Computed values

With DFT (r2SCAN), we obtain for NaTaO2 (space group P63/mmc) a calculated bandgap of 1.83 eV.

Calculations on Sb2Te (space group P-3m1) with r2SCAN+D4 yield an average volume per atom of 31.7 Å³ per atom.

Calculations on MgPtAu6 (space group I4/mmm) with DFT (r2SCAN) yield a calculated bandgap of 0.00 eV.

With DFT (r2SCAN), we obtain for Y2PtGe2 (space group C2/m) an Y 4d electron count per atom (filled states) of 2.1, a mean energy of the filled yttrium 4d states measured from the Fermi level of -2.67 eV, a Pt 5d electron count per atom (filled states) of 8.9, a mean energy of the filled platinum 5d states measured from the Fermi level of -3.98 eV, a Ge 4s electron count per atom (filled states) of 1.4 and a mean energy of the filled germanium 4s states measured from the Fermi level of -9.15 eV.

With DFT (r2SCAN), we obtain for CaIrSiN (space group P4/nmm) an Im ε_inter at ħω = 3 eV of 7.2 and an Im ε_inter at ħω = 5 eV of 5.7.

With r2SCAN with HSE06 band edges, we obtain for F on O's site in Cs2SO4 (space group Pnma) (site 4c at 0.44 0.25 0.59) a number of unpaired electrons in the +1 charge state of 0.00, a number of unpaired electrons in the 0 charge state of 1 and a number of unpaired electrons in the -1 charge state of 0.00.

Calculations on orthorhombic ScSi(001) on top of cubic RbHgF3(110), coincidence cell 2 with r2SCAN+rVV10 (remark: this method failed a lab check: work of separation) yield an interfacial work of separation of 2.53 J/m².

With r2SCAN+rVV10, we obtain for Fm-3m ThP(100) on F-43m ScAuSn(100) a minimum atom–atom distance between film and substrate of 2.47 angstrom and an interface dipole (ID) of -1.25 eV.

Calculations on MnPd4Au3 (space group I4/mmm) with DFT (r2SCAN) yield a resistivity–mean free path product along the worst axis of 16.0 ×10⁻¹⁶ Ω m² and a current spin polarization of 40 %.

With hybrid DFT (HSE06), we obtain for the point defect Bi(S) (next to 3 Pt) in Sn2PtS2Se4 (space group P3m1) (1 in 8) (remark: doubtful: it includes the strain energy of another functional's geometry) a ΔE_sub of 0.63 eV.

Calculations on C12H8Cl2CoN4 (space group Fdd2) with hybrid DFT (HSE06) yield a calculated bandgap of 3.33 eV.

With DFT (r2SCAN), we obtain for CaYIn2 (space group P4/mmm) a perceptual lightness L* of 82, a CIE 1976 a* coordinate of -1, a b* (CIELAB color) of -4 and a C*ab of 4.

Calculations on the (100) face of SnHg3S4 (space group I-42m) (12.0 Å film) with DFT-PBEsol yield a surface ionisation energy of 4.95 eV.

With RPA+ on HSE06's orbitals, we obtain for hafnium-vacancy-assisted migration of hafnium-site niobium in hafnium oxide (polar orthorhombic, charge state -3) (remark: The r2SCAN search in the smaller supercell gave a path whose top lies 0.3 eV above this path's highest saddle in that same cell; this method missed its lab check) a migration energy barrier in the [0 0 1] direction of 2.80 eV.

With DFT (r2SCAN), we obtain for Zr2VAlN (space group P4/mmm) a principal EFG component Vzz at the N site of -3.15 ×10²¹ V/m², a η of the EFG at N of 0.00, a N quadrupolar coupling constant CQ (absolute value) of 1.56 MHz and a highest pure quadrupole resonance frequency of nitrogen of 1.17 MHz.

With PBE0, we obtain for Ca on Y's site next to Si on Y's site in cubic Y2O3 (space group Ia-3) a pair binding energy for (Ca(Y)-Si(Y))^{+1} from Ca(Y)^{-1} + Si(Y)^{+2} (energy released on pairing) of 0.84 eV, a pair binding energy for (Ca(Y)-Si(Y))^{0} from Ca(Y)^{-1} + Si(Y)^{+1} (energy released on pairing) of 0.47 eV and a pair binding energy for (Ca(Y)-Si(Y))^{-2} from Ca(Y)^{-1} + Si(Y)^{-1} (energy released on pairing) of -0.18 eV.

With DFT (r2SCAN), we obtain for Cu4Zn5 (space group I4/mmm) a formation energy per atom of -0.08 eV per atom.

Calculations on K2BaCe3O8 (space group R3m) with DFT (r2SCAN) yield a hull distance of 88 meV per atom, an atomisation energy per atom of 5.81 eV per atom and a mass per unit volume of 4.66 g/cm³.

With DFT (r2SCAN), we obtain for tricobalt nitride (space group P6322) a resistivity–mean free path product along the worst axis of 72.1 ×10⁻¹⁶ Ω m².

Calculations on FeBeB (space group Pnma) (double counting: fixed, bands: pbesol, kelvin: 600) with PBEsol+DMFT at 600 K with a fixed double counting yield a smaller of the magnetic-ion shares of the valence and conduction band edge states in DMFT, taken as 0 when no gap exists or a wide band sets it of 0.00 %.

Calculations on La3MgPd8 (space group R3m) with DFT (r2SCAN) yield a principal EFG component Vzz at the Mg site of -0.46 ×10²¹ V/m², a η of the EFG at Mg of 0.00, a Mg quadrupolar coupling constant CQ (absolute value) of 2.20 MHz and a highest pure quadrupole resonance frequency of magnesium of 0.659 MHz.

Calculations on FrAg5Cl6 (space group C2/m) with r2SCAN+rVV10 yield a principal EFG component Vzz at the Fr site of -12.9 ×10²¹ V/m² and a η of the EFG at Fr of 0.08.

Calculations on K2CaH3F (space group Immm) (-1% biaxial strain in the (001) plane) with PET-MAD-S 1.6 (machine-learned potential) (remark: without LO-TO splitting) yield an ω_max(Γ) of 1353 cm⁻¹.

Calculations on GaAl3P2Sb2 (space group P-4m2) (+2% uniaxial strain along [001]) with MS-B86bl yield a calculated bandgap of 1.04 eV.